Computed values

## Rb2LiCrBr6 (space group P-3m1), (10-10) surface, 18.9 Å film
DFT-r2SCAN results
net magnetic moment μ: 0.3 Bohr magnetons per atom

## VRh3Al2 (space group P4/mmm)
r2SCAN + spin-orbit coupling results
V orbital magnetic moment (spin quantization axis along [1 −1 0]): -0.005 μ_B
V orbital magnetic moment (spin quantization axis along [110]): -0.008 μ_B

## tetragonal BeGaAlTe4 (space group I-4), (001) in-plane biaxial strain of +1.6%
HISS+SOC results
theoretical bandgap: 1.8 eV

## Mn2Pd3Au4 (space group C2/m)
DFT-r2SCAN results
E_form: -0.3 eV/atom